Q: What does TASK give for the (101) face of In2 Mg1 Se4 in I-42m (20.7 Å thick film)?
A: The surface ionisation energy is 6.26 eV.

Q: What does HSE06 hybrid DFT give for the (0001) face of strontium fluorapatite (Sr5(PO4)3F) (a half layer of Sr termination above 3 O, from the bulk band edges)?
A: The surface ionisation energy is 6.52 eV.

Q: What does HSE06 hybrid DFT give for the (10-1) face of Mg6 S5 Se1 in C2/m (Mg6 S5 Se1 termination above Mg6 S5 Se1, from the bulk band edges)?
A: The surface ionisation energy is 5.78 eV.

Task: estimate the HSE06 hybrid DFT result for the (001) face of scheelite-type LiScF4 (2 F termination above LiSc, from the bulk band edges).
Answer: surface ionisation energy 11.19 eV

Q: What does HSE06 hybrid DFT give for the (001) face of C7H7NO5U in P-1 (2 H termination above H, from the bulk band edges)?
A: The surface ionisation energy is 6.56 eV.

Task: estimate the HSE06 hybrid DFT result for the (001) surface of CrCoSi in Pnma (ending in Cr over Si, from the bulk band edges).
Answer: surface ionisation energy 4.14 eV

Q: What does r2SCAN meta-GGA give for the (101) face of Au2 O3 in Fdd2 (AuO termination above O, from the bulk band edges)?
A: The surface ionisation energy is 6.33 eV.

Task: estimate the HSE06 hybrid DFT result for the (100) face of Cd3 Se2 Te3 Zn2 in Imm2 (8.7 Å thick film).
Answer: surface ionisation energy 5.75 eV

Q: What does HSE06 hybrid DFT give for the (110) surface of InAlBi2 in I-42d (9.3 Å film)?
A: The surface ionisation energy is 4.50 eV.

Task: estimate the HSE06 hybrid DFT result for the (010) face of Al1 Ba2 La1 Se5 in Cmc21 (LaSe termination above Se, from the bulk band edges).
Answer: surface ionisation energy 5.53 eV

Task: estimate the r2SCAN+rVV10 result for the (110) face of C1 Nd2 O5 in Cmcm (remark: 4f levels left out).
Answer: surface ionisation energy 6.39 eV

Q: What does r2SCAN+rVV10 give for the (001) surface of AgC2S2O6F6 in P-1 (ending in 2 F over F, from the bulk band edges)?
A: The surface ionisation energy is 7.40 eV.

Q: What does r2SCAN meta-GGA give for the (01-11) face of Mg3 O11 Ta6 in P-3m1 (Ta4O5 termination above Mg, from the bulk band edges)?
A: The surface ionisation energy is 3.44 eV.

Task: estimate the r2SCAN meta-GGA result for the (210) face of As1 Ho1 Pd1 in Pnma (remark: 4f levels left out).
Answer: surface ionisation energy 3.95 eV

Task: estimate the HSE06 hybrid DFT result for the (100) surface of CaIn2O4 in Fd-3m (ending in half a plane of Ca over 2 O, from the bulk band edges).
Answer: surface ionisation energy 6.53 eV

Task: estimate the HISS result for the v_Zr[0] defect in a sheet of Br1 Cl1 Zr1 (36-atom supercell) (remark: doubtful).
Answer: ionisation energy 5.19 eV

Q: What does DFT (PBEsol) give for the Al_Ge defect in a sheet of Ge1 S1 (1 out of 16) (remark: doubtful)?
A: The ionisation energy is 4.67 eV.

Task: estimate the r2SCAN meta-GGA result for the (111) surface of alpha-Zn2V2O7 in C2/c (ending in O over O, O and ZnV2O, from the bulk band edges).
Answer: surface ionisation energy 8.37 eV

Q: What does HSE06 hybrid DFT give for the (001) face of F7 Rh1 Sr2 in P21/c (Sr termination above F, F and F, from the bulk band edges)?
A: The surface ionisation energy is 6.64 eV.

Q: What does r2SCAN meta-GGA give for the (110) surface of SrScCuSSe2 in Cmcm (7.5 Å film)?
A: The surface ionisation energy is 4.87 eV.

Q: What does HSE06 hybrid DFT give for the (001) face of O8 Si1 Zr3 in I-42m (2 O termination above 2 Zr, from the bulk band edges)?
A: The surface ionisation energy is 8.74 eV.

Q: What does HSE06 hybrid DFT give for the (010) face of Fe1 O4 Sb1 in Cmmm (O termination above FeSbO2, from the bulk band edges)?
A: The surface ionisation energy is 8.81 eV.

Q: What does r2SCAN+D4 give for the (0001) surface of Y2Se3 in R-3m?
A: The surface ionisation energy is 6.91 eV.

Q: What does HSE06 hybrid DFT give for the (10-13) face of Al1 Ge1 Te3 in P-31m (Te termination above Te, a half layer of Ge, Te, Al, Te and Te, from the bulk band edges)?
A: The surface ionisation energy is 5.73 eV.

Task: estimate the r2SCAN meta-GGA result for the (010) face of double perovskite Sr2CaMoO6 (O termination above O and Sr, from the bulk band edges).
Answer: surface ionisation energy 6.56 eV

Task: estimate the r2SCAN meta-GGA result for the (101) face of Ag2 As1 Cu1 S4 in I-4 (a half layer of Ag termination above S and Cu, from the bulk band edges).
Answer: surface ionisation energy 5.33 eV

Q: What does DFT-LDA give for a film, in (100) orientation, of In1 P1 (around 14 angstroms thick, outermost phosphorus swapped out for arsenic)?
A: The ionisation energy is 5.04 eV.

Task: estimate the HSE06 hybrid DFT result for the (110) surface of BeZnS2 in I-42d (3.6 Å film).
Answer: surface ionisation energy 7.29 eV

Task: estimate the r2SCAN+rVV10 result for the (0001) surface of MoSeS in P-3m1 (ending in S over Mo, from the bulk band edges).
Answer: surface ionisation energy 5.55 eV

Task: estimate the HSE06 hybrid DFT result for the (010) face of thortveitite-type Zn2P2O7 (Zn termination above 2 O, from the bulk band edges).
Answer: surface ionisation energy 8.06 eV

Q: What does HSE06 hybrid DFT give for the (001) surface of inverse trirutile Cr2WO6 in P42/mnm (ending in CrO2 over WO2, from the bulk band edges)?
A: The surface ionisation energy is 5.39 eV.

Q: What does r2SCAN+rVV10 give for the (001) face of Br5 C1 K2 O1 Os1 in Pnma (O termination above Br, C, Br, Br and 2 K, from the bulk band edges)?
A: The surface ionisation energy is 6.47 eV.